Calculated properties

lithium thiophosphate (Li3PS4) (space group Pmn21, orthorhombic); r2SCAN; elastic constant C11: 47.4 GPa; elastic constant C12: 27.5 GPa; elastic constant C13: 22.9 GPa; elastic constant C22: 52.3 GPa; elastic constant C23: 21.6 GPa; elastic constant C33: 59.8 GPa
Rb2Ce2ZrSe6 (space group C2/m); HSE06; calculated bandgap energy: 2.52 eV
Na2Pb3UTe6 (space group C2/m, monoclinic); r²SCAN+rVV10 shifted to the HSE06 gap; RI (long-wavelength limit): 3.11; electronic contribution to the dielectric constant: 9.69; refractive index at 589 nm: 3.67; long-wavelength birefringence: 0.151; birefringence Δn at 589 nm: 0.283; direct absorption onset at α = 1 μm⁻¹: 1.57 eV
Ni5B16 (space group Pmma, orthorhombic); r2SCAN; unscreened free-electron (Drude) plasma energy: 2.81 eV; unscreened plasma energy (minimum over polarisation directions): 1.98 eV; energy of the lowest plasmon mode: 23.95 eV; solar absorptance αs (opaque): 48 %; VLT (10 nm film): 31 %; hyperbolic bandwidth: 0.00 eV
Ba3CaGeN4 (space group P213); r2SCAN; formation energy from the elements: -0.55 eV/atom
Ti6Fe2Co3Ir (space group I4mm, tetragonal), biaxial ε∥ = -4.5%, (110) plane; PBEsol+DMFT; highest long-lived on-site d-electron moment in the paramagnetic (PM) phase: 0.437 μB; largest instantaneous d-electron local moment: 1.691 μB; quasiparticle mass enhancement factor m*/mb: 1.436
Ca2MgAu9Zn2 (space group C222); r2SCAN; ε2^inter(3 eV): 6.5; ε2^inter(5 eV): 5.1
Co2WAl (space group P4/mmm, tetragonal); r2SCAN; incompressibility: 182 GPa
VPt9In2 (space group P4/mmm); r2SCAN; electronic density of states at the Fermi level N(EF): 0.66 per eV per atom
Li2Al2CrSbO8 (space group Cm, monoclinic); r²SCAN+U; average volume per atom: 9.6 A^3/atom
NaGdSe2 (space group R-3m, rhombohedral); r²SCAN+rVV10; highest phonon frequency ω_max: 217 1/cm; highest long-wavelength LO phonon frequency ωLO: 216 1/cm; mean phonon frequency: 130 1/cm; Debye temp. (from avg. phonon frequency): 249 K; max. phononic bandgap width: 0 1/cm; vibrational energy at 0 K: 24.2 meV/atom
C13H11BrF3NO4 (space group P-1, triclinic); r²SCAN+rVV10; absolute value of the nuclear quadrupole coupling constant of bromine: 583 MHz; highest-frequency Br NQR line: 293 MHz
Ag2O3 (space group Fdd2), electrons; r²SCAN+SOC (remark: The undoped crystal's own electrons and holes change the coefficient by 10 μV/K or more up to 10¹⁸ per cm³ at 600 K and up to 10¹⁹ at 900 K, and the second set's often at heavier doping and lower temperature too. Those values hang on the gap, and on giving electrons and holes the same relaxation time. r2SCAN usually makes a gap too narrow. HSE06 gives these bands a gap of 1.71 eV); S at carrier concentration 1e+18 cm⁻³ and T = 300 K: -591 μV/K; S at carrier concentration 1e+19 cm⁻³ and T = 300 K: -394 μV/K; S at carrier concentration 1e+20 cm⁻³ and T = 300 K: -206 μV/K; S at carrier concentration 1e+21 cm⁻³ and T = 300 K: -59 μV/K
Cd2TeS (space group R3m), holes; r²SCAN+SOC (remark: The undoped crystal's own electrons and holes change the coefficient by 10 μV/K or more up to 10¹⁹ per cm³ at 600 K and up to 10¹⁹ at 900 K, and the second set's often at heavier doping and lower temperature too. Those values, of which some even have their sign reversed, hang on the gap, and on giving electrons and holes the same relaxation time. r2SCAN usually makes a gap too narrow. HSE06 gives these bands a gap of 0.59 eV); (PF/τ)_max (300 K): 4.7 ×10¹⁰ W/(m K² s); (PF/τ)_max (600 K): 11 ×10¹⁰ W/(m K² s); (PF/τ)_max (900 K): 16 ×10¹⁰ W/(m K² s)
ZnAl2GeN4 (space group I-42m, tetragonal); an optimally tuned hybrid (PBE-based); tuned amount of Fock exchange in the short range: 24.1 %; spread of the WF selected for tuning: 1.57 Å²
GdPd2Ge2 (space group I4/mmm, tetragonal); r2SCAN; hyperbolic bandwidth: 0.00 eV; interband ε2 averaged over 800–2500 nm: 26